First-principles data

Q: What does DFT-r2SCAN give for Ba<sub>3</sub>CaO<sub>6</sub>Ru (01-12) in #167 (terminated by a half layer of BaCa over O, from the bulk band edges)?
A: The E<sub>vac</sub> − E<sub>VBM</sub> is 2.34 eV.

Q: What does DFT-HSE06 give for MgNiO<sub>4</sub>Pb in #74?
A: The maximum absolute local magnetic moment on Ni (atomic-sphere integration) is 1.72 μB.

Q: What does HSE06+BSE give for BaO<sub>6</sub>PbTi<sub>2</sub> in #99 (2/2 superlattice) (remark: doubtful: differences from other cells or methods may come from unequal k-meshes, smearings or other settings)?
A: The R(589 nm) is 18.80 % and the real refractive index (589 nm) is 2.531.

Q: What does GW (G0W0 from r2SCAN) give for O<sub>4</sub>SeSr (001) in #88 (t<sub>film</sub> = 6.1 Å)?
A: The theoretical energy band gap is 7.83 eV.